{"compound": "rhombohedral MnBi₂Te₄", "space_group": "R3̄m, No. 166", "method": "PBE+D3(BJ)", "unit cell volume (hexagonal axes) [Å³]": 640.6, "number of atoms in the cell": 21, "volume per atom [Å³]": 30.50}